Calculated properties

Crystal	Space group	System	Method	Remark	Result
ordered ZnTe₀.₈Se₀.₂	P3m1, No. 156	holes	HSE06 + spin-orbit coupling	-	absolute Seebeck coefficient S(T = 600 K) at doping level N = 1e+18 cm⁻³ 435 μV K⁻¹; absolute Seebeck coefficient S(T = 600 K) at doping level N = 1e+19 cm⁻³ 246 μV K⁻¹; absolute Seebeck coefficient S(T = 600 K) at doping level N = 1e+20 cm⁻³ 119 μV K⁻¹
Y₃NiSn₇	Amm2, No. 38	-	r2SCAN meta-GGA	-	Y 4d orbital occupancy per atom 2.2; normalized first moment of the occupied Y 4d projected density of states about E_F -2.44 eV; Ni 3d orbital occupancy per atom 9.0; normalized first moment of the occupied Ni 3d projected density of states about E_F -2.36 eV; Sn 5s orbital occupancy per atom 1.4; normalized first moment of the occupied Sn 5s projected density of states about E_F -7.47 eV
V₆RhAu	Pm-3, No. 200	-	r2SCAN meta-GGA	-	reflectance at 450 nm 60 %; reflectance at 550 nm 67 %; reflectance at 633 nm 68 %; reflectance at 650 nm 68 %
V3As2Se3	Cm	-	r2SCAN+rVV10	-	net magnetization 0.0 μ_B/atom
YFe₆Ga₆	Immm, No. 71	(011) surface plane, top layer half a layer of Fe, then 2 Ga	r2SCAN meta-GGA	-	average surface stress (f_xx + f_yy)/2 (positive in tension) 1.1 N/m
CdGa4Sb4Se	R3m	Sb vacancy, site 3a at 0 0 0.95, in the growth that favours it most	r2SCAN+rVV10 with HSE06 band edges	further charges may be stable	defect formation energy of the +3 charge state for E_F at the valence band edge 2.81 eV; defect formation energy of the +2 charge state for E_F at the valence band edge 2.76 eV; defect formation energy of the +1 charge state for E_F at the valence band edge 2.36 eV; defect formation energy of the 0 charge state for E_F at the valence band edge 2.22 eV; defect formation energy of the -1 charge state for E_F at the valence band edge 2.40 eV; defect formation energy of the -2 charge state for E_F at the valence band edge 3.19 eV
RhSbS	Pca2₁, No. 29	-	r2SCAN meta-GGA	-	m_e* 1.00 m0
amorphous Si61Ga39 oxide	-	-	r2SCAN+rVV10	a learned potential made the glass; the cells have voids	average BEC of Ga 2.73 e; average BEC of O -1.68 e; average BEC of Si 3.23 e
wurtzite gallium(III) nitride	P6₃mc, No. 186	Mn–H defect pair (Mn_{Ga}–Hᵢ)	HSE06 hybrid DFT	-	binding energy E_b for Mn_{Ga}[+] + Hᵢ[+] -> (Mn_{Ga}–Hᵢ)[2+] (isolated defects minus complex) -0.05 eV; binding energy E_b for Mn_{Ga}[0] + Hᵢ[+] -> (Mn_{Ga}–Hᵢ)[+] (isolated defects minus complex) 0.58 eV; binding energy E_b for Mn_{Ga}[−] + Hᵢ[+] -> (Mn_{Ga}–Hᵢ)[0] (isolated defects minus complex) 1.10 eV
ZnRuTeO₆	P4₂nm, No. 102	-	r2SCAN meta-GGA	-	average frequency weighted by the Zn partial VDOS 189 cm⁻¹; average frequency weighted by the Ru partial VDOS 264 cm⁻¹; average frequency weighted by the Te partial VDOS 241 cm⁻¹; average frequency weighted by the O partial VDOS 461 cm⁻¹
ErPt₇	Fm-3m, No. 225	-	r2SCAN meta-GGA	-	mass density 19.83 g cm⁻³; energy relative to the most stable decomposition products 21 meV/atom; density of states at the Fermi level 1.09 per eV per atom
LiCuFeO4	Imma	-	r2SCAN+U	-	energy above the hull (EAH) 58 meV/atom; mass density 4.37 g cm⁻³
LaNiO₆Br	P312, No. 149	constrained to the LaNiO₆I lattice	HSE06 hybrid DFT	-	G_Hill 50.62 GPa; modulus of elasticity (Hill average) 130.6 GPa; elastic constant C11 193.9 GPa; elastic constant C12 79.43 GPa; elastic constant C13 56.73 GPa; elastic constant C33 164.4 GPa
GdPt₃Ge	P4mm, No. 99	constrained to the ScPt₃Ge lattice	r2SCAN meta-GGA	-	mean density of states in a window of roughly ±0.2 eV centred on E_F 0.403 states/eV per atom; spin polarization near the Fermi level -4.74 %; G_Hill 66.46 GPa; modulus of elasticity (Hill average) 173.6 GPa; elastic constant C11 242.1 GPa; elastic constant C12 142.6 GPa
TeSO₄	Ima2, No. 46	-	r2SCAN meta-GGA	-	max. electronic part of the linear EO coefficient r 1.46 pm/V
Ba₈As₃P₂	P2/m, No. 10	-	r2SCAN+rVV10	-	C11 31.4 GPa; C12 16.2 GPa; C13 16.4 GPa; C22 40.0 GPa; C23 18.7 GPa; C33 23.1 GPa